Calculations on Cu2HgGeSeS3 in Cm, monoclinic with r2SCAN with independent particles and HSE06's gap, at long wavelengths yield a static birefringence Δn (IPA) of 0.122 and a static refractive index in the independent-particle approximation of 3.05. Calculations on Ga2Ge2SeS in R3m with r2SCAN+D4 with independent particles and HSE06's gap, at long wavelengths yield a static birefringence Δn (IPA) of 0.082 and a static refractive index in the independent-particle approximation of 2.96.